First-principles data

Calculations on Al$_{2}$As$_{2}$GaN (Cm, #8) with HSE12 yield a unit-cell volume (12 atoms) of 223.4 Å³. With PET-OMat-S (machine-learned potential), we obtain for LiNbO3-type MnO$_{3}$Ti a unit-cell volume (hexagonal axes, 30 atoms) of 334.2 Å³.